Computed values

ZnHgCdTe₃ (space group P3m1, no. 156) by PBEsol+D3(BJ) -> unit cell volume 185.0 Å³, number of atoms in the cell 6
TiMnTe₄ (space group P2/m, no. 10) by r2SCAN+rVV10 -> unit cell volume (Z = 1) 163.0 Å³
CdPt₂Ca₂ (space group C2/m, no. 12) by r²SCAN -> unit cell volume (10 atoms) 222.7 Å³
CaAlSiH (space group P3m1) by HSE06 -> unit cell volume 69.68 Å³, number of atoms in the cell 4